First-principles data

Crystal; Method; Field gradient Vzz (Nb) [×10²¹ V/m²]; Field gradient's asymmetry (Nb); Quadrupole coupling size (Nb) [MHz]; Highest NQR line (Nb) [MHz]; Field gradient Vzz (Ge) [×10²¹ V/m²]; Field gradient's asymmetry (Ge)
CrSi2-type NbGe2; r²SCAN; 1.73; 0.20; 13.4; 2.22; -8.79; 0.66